{"compound": "NaBaNiH3", "space_group": "P63/mmc", "method": "r2SCAN", "VB1–VB2 splitting [eV]": 0.30}
{"compound": "SrSnSe2", "space_group": "R-3m", "method": "r2SCAN+rVV10", "VB1–VB2 splitting [eV]": 1.25}
{"compound": "YBiTeO6", "space_group": "P-31c", "method": "r2SCAN", "VB1–VB2 splitting [eV]": 0.85}
{"compound": "Ba2 Br1 P7", "space_group": "P2₁/m", "method": "r2SCAN+rVV10", "VB1–VB2 splitting [eV]": 0.04}
{"compound": "ordered LiHg₀.₅Cd₀.₅F₃", "space_group": "Cm", "method": "r2SCAN", "VB1–VB2 splitting [eV]": 0.00}
{"compound": "C7H12ClNO6", "space_group": "P-1", "method": "r2SCAN+rVV10", "VB1–VB2 splitting [eV]": 0.07}
{"compound": "Sr3MgSi2O8", "space_group": "C2/c", "method": "r2SCAN", "VB1–VB2 splitting [eV]": 0.00}
{"compound": "wurtzite lithium bromide", "space_group": "P6₃mc", "method": "r2SCAN", "VB1–VB2 splitting [eV]": 0.00}
{"compound": "Al1 Br5 Na2", "space_group": "Cmcm", "method": "r2SCAN+rVV10", "VB1–VB2 splitting [eV]": 0.00}
{"compound": "As2 Ba1 Ca1 O7", "space_group": "P-1", "method": "r2SCAN", "VB1–VB2 splitting [eV]": 0.00}
{"compound": "Ag1 Rb1 S4 Y2", "space_group": "Cmcm", "method": "r2SCAN+rVV10", "VB1–VB2 splitting [eV]": 0.13}
{"compound": "C₁₁H₁₂O₅", "space_group": "P1", "method": "r2SCAN+rVV10", "VB1–VB2 splitting [eV]": 0.97}
{"compound": "Bi2 Dy1 I1 O4", "space_group": "P4/mmm", "method": "r2SCAN", "VB1–VB2 splitting [eV]": 0.20}
{"compound": "C7H6CuIN4", "space_group": "C2", "method": "r2SCAN+rVV10", "VB1–VB2 splitting [eV]": 0.01}
{"compound": "ordered Ge₀.₄₃₇₅Si₀.₅₆₂₅", "space_group": "P1", "method": "r2SCAN", "VB1–VB2 splitting [eV]": 0.00}
{"compound": "Ba4InSbO8", "space_group": "Cmmm", "method": "r2SCAN", "VB1–VB2 splitting [eV]": 0.03}
{"compound": "K6Be8O11", "space_group": "P-1", "method": "r2SCAN", "VB1–VB2 splitting [eV]": 0.01}
{"compound": "Ag1 Cd2 Ga1 S2 Se2", "space_group": "Cm", "method": "r2SCAN+rVV10", "VB1–VB2 splitting [eV]": 0.30}
{"compound": "Cu1 O8 Rb1 Se2", "space_group": "C2/m", "method": "r2SCAN", "VB1–VB2 splitting [eV]": 0.24}
{"compound": "F6 Li1 Pb1 Rb1", "space_group": "P-31c", "method": "r2SCAN", "VB1–VB2 splitting [eV]": 0.00}
{"compound": "Li1 Na1 O7 Ti3", "space_group": "Fmmm", "method": "r2SCAN", "VB1–VB2 splitting [eV]": 0.03}
{"compound": "O4 Sr1 Tm2", "space_group": "Pnma", "method": "r2SCAN", "VB1–VB2 splitting [eV]": 0.00}
{"compound": "Cl4 I2 Zn3", "space_group": "P-4m2", "method": "r2SCAN+rVV10", "VB1–VB2 splitting [eV]": 0.79}
{"compound": "orthorhombic sodium perchlorate", "method": "r2SCAN", "VB1–VB2 splitting [eV]": 0.00}
{"compound": "Cl6 Er1 Mg1 Na1", "space_group": "P-31c", "method": "r2SCAN+rVV10", "VB1–VB2 splitting [eV]": 0.01}
{"compound": "HgCd2Te2Se", "space_group": "Cmc21", "method": "r2SCAN+rVV10", "VB1–VB2 splitting [eV]": 0.00}
{"compound": "Ag1 Cs1 S2 Zn1", "space_group": "Cmme", "method": "r2SCAN+rVV10", "VB1–VB2 splitting [eV]": 0.32}
{"compound": "ordered Cd₀.₅Zn₀.₅Se", "space_group": "Pnma", "method": "r2SCAN+rVV10", "VB1–VB2 splitting [eV]": 0.00}
{"compound": "RbBePO4", "space_group": "Pna21", "method": "r2SCAN", "VB1–VB2 splitting [eV]": 0.00}
{"compound": "C₁₃H₁₀CdCl₂N₆", "space_group": "P-1", "method": "r2SCAN+rVV10", "VB1–VB2 splitting [eV]": 0.00}
{"compound": "BaCu2Se2", "space_group": "Pnma", "method": "r2SCAN", "VB1–VB2 splitting [eV]": 0.15}
{"compound": "Mg1 N3 Pa1 Sr1", "space_group": "P2₁/m", "method": "r2SCAN", "VB1–VB2 splitting [eV]": 0.00}